## LaMnAgSi2 in I-4m2
r2SCAN results
unscreened intraband plasma energy: 3.47 eV
lowest unscreened intraband plasma energy over electric-field directions: 3.39 eV
lowest plasmon excitation energy: 14.26 eV
solar-weighted absorptance of an optically thick sample: 51 %
light transmittance τv of a 10 nm layer: 25 %
width of the hyperbolic region: 0.00 eV

## Sn4Se3S2 in C2/m, No. 12
r²SCAN+rVV10 results
unscreened intraband plasma energy: 2.66 eV
lowest unscreened intraband plasma energy over electric-field directions: 2.18 eV
lowest plasmon excitation energy: 1.24 eV
transparency bandwidth above the plasmon resonance: 0.00 eV
solar-weighted absorptance of an optically thick sample: 55 %
light transmittance τv of a 10 nm layer: 27 %

## Ba2AgZn2Al in Ibam, No. 72
r2SCAN results
unscreened intraband plasma energy: 3.10 eV
lowest unscreened intraband plasma energy over electric-field directions: 1.67 eV
lowest plasmon excitation energy: 9.43 eV
negative of the ratio of the real to the imaginary part of the permittivity at 633 nm: 0.32
solar-weighted absorptance of an optically thick sample: 39 %
light transmittance τv of a 10 nm layer: 31 %

## CaMgAg2Ga2 in P-3m1, No. 164
r2SCAN results
unscreened intraband plasma energy: 5.82 eV
lowest unscreened intraband plasma energy over electric-field directions: 3.77 eV
lowest plasmon excitation energy: 11.37 eV
negative of the ratio of the real to the imaginary part of the permittivity at 633 nm: 0.70
solar-weighted absorptance of an optically thick sample: 33 %
light transmittance τv of a 10 nm layer: 34 %